{"compound": "LiTl2HgBr5", "space_group": "Cmc21", "method": "r2SCAN+rVV10", "electrons per atom (filled shells, Tl 6s)": 2.0, "band centre from the valence band top (filled shells, Tl 6s) [eV]": -3.57, "electrons per atom (filled shells, Tl 6p)": 0.8, "electrons per atom (filled shells, Hg 5d)": 10, "band centre from the valence band top (filled shells, Hg 5d) [eV]": -6.17, "electrons per atom (filled shells, Br 4p)": 5.5}
{"compound": "Al(TeO3)F", "space_group": "P21/c", "method": "r2SCAN", "shear modulus [GPa]": 59.0, "Young's modulus [GPa]": 145, "Poisson ratio": 0.23, "density [g/cm³]": 5.04, "hydrostatic bulk modulus [GPa]": 84.1, "universal anisotropy index": 0.55}
{"compound": "YHfRu2", "space_group": "P4/mmm", "method": "r2SCAN", "formation energy [eV per atom]": -0.60}
{"compound": "Ge5SiO12", "space_group": "P-1", "method": "r2SCAN", "shear modulus [GPa]": 161, "Young's modulus [GPa]": 401}
{"compound": "Ag2Au5Zn", "space_group": "I4/mmm", "method": "r2SCAN", "formation energy [eV per atom]": -0.10}
{"compound": "ordered K1.5Na0.5ZnGe", "space_group": "Pm", "method": "r2SCAN", "energy above hull [meV/atom]": 15, "cohesive energy [eV/atom]": 1.98, "density [g/cm³]": 2.96}
{"compound": "BaGa2Ge2O8", "space_group": "P21/c", "system": "absolute temperature 600 K", "method": "r2SCAN", "cubic forces at classical thermal displacements percent of harmonic": 23, "four phonon percent of heat carrying phonons scattering": 26, "tunnelling percent of conductivity": 37}
{"compound": "Y11Ta5O28", "space_group": "Pm", "method": "r2SCAN", "bulk modulus [GPa]": 175}
{"compound": "ordered SrCd0.5Zn0.5OSe", "space_group": "P3m1", "method": "r2SCAN", "formation energy [eV per atom]": -1.93}
{"compound": "BaCu2Sn", "space_group": "P63/mmc", "method": "r2SCAN", "colour CIELAB (L*)": 76, "colour CIELAB (a*)": -1, "colour CIELAB (b*)": 6, "colour CIELAB (C*)": 6}
{"compound": "ScMgGe", "space_group": "P-62m", "method": "r2SCAN", "permittivity at 633 nm (ε1)": 17, "permittivity at 633 nm (ε2)": 20}
{"compound": "a-Ti–Zr (65 at.% Ti and 35 at.% Zr)", "method": "r2SCAN", "remark": "a learned potential made the glass", "density [g/cm³]": 5.386, "mean coordination": 11.96, "mean bond length [Å]": 2.995, "formation energy [eV/atom]": 0.132}